Calculated properties

Q: What does r2SCAN give for intermetallic La2Cu3AuGa4 in No. 115?
A: The mean Bader charge on lanthanum atoms is 1.55 e, the mean Bader charge on copper atoms is -0.50 e, the mean Bader charge on gold atoms is -1.08 e and the mean Bader charge on gallium atoms is -0.13 e.

Task: estimate the r2SCAN result for the ordered Ta0.5Nb0.5N (20-23) surface in No. 194.
Answer: surface formation energy 2.92 J m⁻²

Q: What does r2SCAN+rVV10 give for C15H12BrFN2O4 in P1?
A: The elastic stiffness C11 is 18.2 GPa, the elastic stiffness C12 is 9.2 GPa, the elastic stiffness C13 is 6.6 GPa, the elastic stiffness C22 is 23.3 GPa, the elastic stiffness C23 is 6.4 GPa and the elastic stiffness C33 is 32.6 GPa.

Task: estimate the r2SCAN result for magnesium nickel ruthenium carbide (MgNi2RuC) in No. 123.
Answer: PDOS(EF) of nickel 3d orbitals per eV per atom of Ni 0.19, PDOS(EF) of ruthenium 4d orbitals per eV per atom of Ru 0.13 and PDOS(EF) of carbon 2p orbitals per eV per atom of C 0.053

Q: What does PBEsol give for intermetallic ScHfZnSn in No. 99?
A: The direction-averaged ρλ is 12.33 10⁻¹⁶ Ω m², the bulk resistivity × MFP, basal plane is 10.66 10⁻¹⁶ Ω m², the bulk resistivity × MFP, c direction is 17.96 10⁻¹⁶ Ω m², the νH is 0.335, the polycrystalline longitudinal sound velocity is 3.985 km/s and the S-wave velocity of the polycrystalline material is 1.987 km/s.

Task: estimate the SevenNet-0 (machine-learned potential) result for yttrium zirconium nitride (YZr2N3) in No. 139 (+1% biaxial strain in the (001) plane).
Answer: lowest optical phonon frequency at Γ (imaginary shown as negative) 124.8 1/cm

Task: estimate the HSE06 result for the half-Heusler ThPtSn (1 0 0) surface (Pt-terminated, with ThSn beneath, from the bulk band edges).
Answer: CBM depth below vacuum 3.59 eV

Q: What does r2SCAN give for a random alloy of Ba0.25Ca0.75WO4 in I41/a?
A: The mean Ba–O NN distance is 2.68 angstrom and the mean Ca–O NN distance is 2.49 angstrom.

Q: What does r2SCAN give for intermetallic Y4Pd12Al in No. 229?
A: The imaginary part of the interband dielectric function at 3 eV is 14 and the imaginary part of the interband dielectric function at 5 eV is 7.2.

Task: estimate the r2SCAN result for a random alloy of La0.75Gd1.25O3 in P-3m1.
Answer: site-averaged size of the atomic-sphere spin moment on gadolinium 6.84 μB

Q: What does HSE06 give for CoOs2As6 in P-1?
A: The calculated bandgap is 1.08 eV.

Task: estimate the r2SCAN+rVV10 shifted to the HSE06 gap result for C5H9N3S in P-1.
Answer: calculated energy difference ΔE (absorption onset minus band gap) 0.12 eV, photon energy hν at the 10 per micron onset of direct absorption 3.62 eV, optical absorption coefficient for vertical transitions at a wavelength of 589 nm 0.00 per μm and ideal solar cell efficiency η (thickness L = 0.5 μm, direct absorption) 0.8 %

Q: What does r2SCAN+U give for LuNiO3 perovskite in No. 14?
A: The r.m.s. amplitude of vibration of lutetium parallel to the a axis at 298 K is 0.066 angstrom, the rms displacement of Lu along the b axis at 298 K is 0.058 angstrom, the root-mean-square displacement of lutetium along the c axis at 298 K is 0.067 angstrom, the r.m.s. amplitude of vibration of nickel parallel to the a axis at 298 K is 0.057 angstrom, the rms displacement of Ni along the b axis at 298 K is 0.055 angstrom and the root-mean-square displacement of nickel along the c axis at 298 K is 0.055 angstrom.

Task: estimate the DD-RSH-CAM result for S on As's site in BaGe2As2 in P42mc.
Answer: donor level (+/0) above Ev 0.63 eV and donor level (+/0) below Ec 0.01 eV

Q: What does HSE06 give for sodium rhodium fluoride (Na2RhF5) in No. 63?
A: The calculated bandgap is 2.92 eV.

Q: What does r2SCAN give for sodium tungsten phosphide (Na6WP4) in No. 186 (at 300 K)?
A: The median free path ℓ of the phonons that carry heat is 29 nm, the median vg of heat-carrying phonons is 2.3 km/s and the median phonon lifetime (heat-carrying modes) is 11 ps.